Simulation summary

Within r²SCAN+rVV10, Ag2HgSnSe3S [Cm, no. 8] is found to have an energy above hull of 24 meV/atom, a cohesive energy of 2.98 eV/atom, a density of 6.27 g/cm³ and a formation energy with spin-orbit coupling of -0.268 eV/atom.